{"formula": "In4 Mo1", "sg": "No. 229", "xc": "DFT (PBEsol)", "Hill-averaged Poisson ratio": 0.225, "longitudinal sound velocity v_l (polycrystalline) [km s⁻¹]": 4.513, "transverse sound velocity v_t of the polycrystalline aggregate [km s⁻¹]": 2.688, "Debye temperature Θ_D from the average sound velocity [K]": 302.3}
{"formula": "Sc1 Zr3", "sg": "No. 187", "xc": "DFT (PBEsol)", "Debye temperature Θ_D from the average sound velocity [K]": 314.1}
{"formula": "Al1 As1 In1 Sb1", "sg": "No. 17", "xc": "DFT (PBEsol)", "remark": "without LO-TO splitting", "highest optical phonon frequency at Γ [cm^-1]": 324}
{"formula": "Cd1 Hg1 Mg2 Se4", "sg": "No. 143", "xc": "PBEsol+D3(BJ)", "remark": "doubtful: it includes the strain energy of another functional's geometry", "relative energy vs. P3m1 ordering [meV/atom]": 0.246}
{"formula": "F4 O2 Os1 Rb2", "sg": "No. 139", "xc": "rev-vdW-DF2", "V/N [Å³/atom]": 18}
{"formula": "Ag1 F5 Ti1", "sg": "No. 71", "xc": "DFT (r2SCAN)", "effective mass of electrons [m_0]": 3.10}
{"formula": "Ba3 Mg1 Mo2 O9", "sg": "No. 5", "xc": "r²SCAN+U", "size of the Mo NMR quadrupolar coupling C_Q [MHz]": 2.38, "highest ν_NQR(Mo) [MHz]": 0.704}
{"formula": "KCu2NbSe4", "sg": "Ama2", "case": "interstitial H", "xc": "r²SCAN+rVV10 with HSE06 band edges", "ZPL energy for electron capture by the 0 charge state [eV]": 1.20, "lattice reorganization energy λ (e⁻ capture, initial q = 0) [eV]": 0.49, "average vibrational quantum for electron capture by a centre of charge 0 [meV]": 68, "classical electron capture barrier ΔE_b (initial charge 0) [eV]": 0.25, "peak photon energy emitted if electron capture by the 0 charge state is radiative [eV]": 0.71, "emission FWHM at room temperature for electron capture in charge state 0 [eV]": 0.46}
{"formula": "Al1 Co1 O4 Zn1", "sg": "No. 74", "xc": "DFT (r2SCAN)", "crystal density [g/cc]": 5.45, "E_compound − E_competing phases [meV/atom]": 0, "cohesive energy (E_coh) [eV per atom]": 5.22}
{"formula": "Be5 Fe1", "sg": "No. 216", "xc": "DFT (r2SCAN)", "Im ε_inter at ħω = 0.5 eV": 67, "Im ε_inter at ħω = 0.75 eV": 54, "Im ε_inter at ħω = 1 eV": 41, "Im ε_inter at ħω = 1.25 eV": 28, "Im ε_inter at ħω = 1.5 eV": 23, "Im ε_inter at ħω = 2 eV": 16}
{"formula": "C1 N1 Zr4", "sg": "No. 65", "xc": "DFT (r2SCAN)", "frequency of the lowest Γ-point optical mode (negative values denote imaginary frequencies) [cm^-1]": 70.12}
{"formula": "ThB2C2", "sg": "P4/mbm", "case": "(001) surface", "xc": "DFT (r2SCAN)", "remark": "on the Th side of (001), next to Th", "r2SCAN activation energy for CH4 dissociation from the gas phase [eV]": 0.49, "r2SCAN activation energy for dissociation of adsorbed CH4 [eV]": 0.57, "r2SCAN transition-state energy for CH4 dissociation [eV]": 0.49, "E_ads(dissociated CH4, adjacent fragments, r2SCAN) [eV]": -1.55}
{"formula": "Cu1 Ge2 Mg1 O6", "sg": "No. 15", "xc": "r²SCAN+U", "max. atomic-sphere spin moment m_s [μB]": 0.74}
{"formula": "Al3 As3 Ga1 P1", "sg": "No. 160", "xc": "DFT (r2SCAN)", "formation enthalpy [eV per atom]": -0.6}
{"formula": "N2 O1 Sr1 W1", "sg": "No. 26", "xc": "DFT (r2SCAN)", "electron effective mass for density of states calculations [m_0]": 0.73, "conduction-band effective DOS at room temperature [per cm³]": 1.6e+19, "energy distance from the lowest conduction band to the next [eV]": 0.62, "effective mass of a hole (m*_h) [m_0]": 1.3, "density of states effective mass of holes [m_0]": 3.5, "valence-band effective DOS at room temperature [per cm³]": 1.6e+20}
{"formula": "NiNb3S6", "sg": "P6322", "case": "double counting: fixed, bands: pbesol, kelvin: 600", "xc": "PBEsol+DMFT at 600 K with a fixed double counting", "magnetic-ion contribution to the states at the poorer edge of the DMFT gap (0 if there is no gap or a wide band sets it) [%]": 0.00}